Simulation summary

HSE06 gives MnSi2 (space group I4/mmm) (remark: other calculations of this phase find no net moment) a net moment per formula unit of 0.99 μB.

r2SCAN predicts that Ca2RuIn (space group P3m1, No. 156) has a net moment per formula unit of 0.00 μB.

PBEsol+SOC gives Ba2HfFeO6 (space group Fm-3m, No. 225) (remark: other calculations of this phase find no net moment) a net moment per formula unit of 2.00 μB.

r2SCAN+rVV10 predicts that ZrBeSi (space group P63/mmc) has a net moment per formula unit of 0.00 μB.

PBEsol predicts that Y2Mn4SnSi3 (space group Amm2, No. 38) (remark: another spin order may be lower) has a net moment per formula unit of 7.12 μB.

r2SCAN gives ZrNbV2N4 (space group P4/mmm, No. 123) (remark: another spin order may be lower) a net moment per formula unit of 4.00 μB.

r2SCAN predicts that Mn3Co4Ge6 (space group Cmm2, No. 35) has a net moment per formula unit of 10.39 μB.

rev-vdW-DF2 gives Lu2TeS2 (space group R-3m, No. 166) a net moment per formula unit of 0.00 μB.

LDA predicts that Y2Ru2O7 (space group Fd-3m, No. 227) (remark: other calculations of this phase find no net moment) has a net moment per formula unit of 0.56 μB.

PBEsol predicts that Ta2WMo3P2 (space group C2) has a net moment per formula unit of 0.00 μB.

r2SCAN predicts that SrCoMnN2 (space group C2, No. 5) has a net moment per formula unit of 0.00 μB.

r2SCAN gives HfMn6Ge6 (space group P6/mmm, No. 191) a net moment per formula unit of 0.00 μB.